Calculated properties

Mg6CrN5 [P63/mcm] by r2SCAN and HSE06 (remark: has imaginary modes) -> high-frequency relative permittivity 5.30, refractive index (RI) 2.30, optical birefringence 0.000, R (below Eg) 0.155, αe 20.8 Å³ per formula unit, highest infrared-active longitudinal optical mode frequency 885 cm-1
Sr2CaTe3 [#71], at 600 K by r2SCAN+rVV10 -> lattice thermal conductivity along the a axis within a single 100 nm grain 2.4 W m⁻¹ K⁻¹, b-axis κph within one 100 nm crystallite 2.7 W m⁻¹ K⁻¹, intragranular κ_lat along the c axis (grain size 100 nm) 2.2 W m⁻¹ K⁻¹
pseudowollastonite-type BaGeO3, O vacancy (V_O), site 8f at 0.22 0.41 0.39 by HSE06 hybrid DFT (remark: further charges may be stable) -> double donor level (2+/+) above Ev 1.25 eV, double donor level (2+/+) below Ec 4.17 eV, donor level (+/0) above Ev 2.07 eV, donor level (+/0) below Ec 3.35 eV
CaAg2In5 [#71] by r2SCAN meta-GGA -> bulk modulus B 54 GPa
CsCuCl6 [P-1] by r2SCAN+rVV10 shifted to the HSE06 gap -> n∞ 2.01, high-frequency relative permittivity 4.06, refractive index n (λ = 589 nm) 2.05, zero-frequency electronic birefringence Δn(0) 0.146, optical anisotropy Δn (589 nm) 0.759, photon energy hν at the 1 per micron onset of direct absorption 1.97 eV
In6NP4As [#146], +1% biaxial strain in the (0001) plane by r2SCAN0 -> calculated min. direct gap 1.317 eV
Cu3CeBi2 [#164] by DFT (PBEsol) -> magnetization M 0.16 μ_B/atom
C16H8F4I2N2S [#15] by r2SCAN+rVV10 -> C 2p PDOS per atom integrated over occupied states 2.6, centre of gravity of the occupied C 2p states with respect to the top of the valence band -5.49 eV, H 1s PDOS per atom integrated over occupied states 0.7, centre of gravity of the occupied H 1s states with respect to the top of the valence band -6.38 eV, N 2p PDOS per atom integrated over occupied states 3.6, centre of gravity of the occupied N 2p states with respect to the top of the valence band -4.19 eV